CrAgOF4 (P4/n) was studied in HSE06, where its computed least direct gap equals 3.44 eV.

AgBi2Se3Cl (P21/m) was studied in HSE06, where its computed least direct gap equals 1.65 eV, its computed band gap with spin-orbit coupling equals 0.82 eV and its computed least direct gap with spin-orbit coupling equals 1.04 eV.